Q: What does r²SCAN give for YCuZn4 (Pmma)?
A: The energy above the ground-state hull is 65 meV/atom, the cohesive energy per atom is 2.60 eV/atom, the electronic DOS g(E_F) is 0.40 per eV per atom, the Sommerfeld parameter γ from the bare DOS at E_F is 5.64 mJ/(mol K²) and the ρ_calc is 6.96 g/cm3.